DFT results

| compound | space group | method | optical transmission window width above the lowest-energy plasmon [eV] | spectral width of the hyperbolic region [eV] | chroma | lightness L* | a* | b* color value (+ yellow, − blue) |
|---|---|---|---|---|---|---|---|---|
| Nd14Bi6O15 | Immm | r²SCAN | 0.91 | 1.82 | 39 | 52 | 39 | 2 |